Computed values

At the r²SCAN level, W3CoB3(130) surface in Cmcm (terminated by 2 B over W2B) shows a surface energy of 3.15 J/m².
At the GGA-PBEsol level, Hf2Ni3CuAl2(11-20) surface in P3m1 (d_slab = 6.1 Å) shows a surface energy of 2.26 J/m².
According to r²SCAN, the (010) surface of Ge5Si3O16 in Cmmm has a surface energy of 1.22 J/m².
According to r²SCAN, PbTi3O7(100) surface in P21/m has a surface energy of 0.64 J/m².
According to r²SCAN, the (110) surface of Cd31GeSe24S8 in Cm has a surface energy of 0.31 J/m².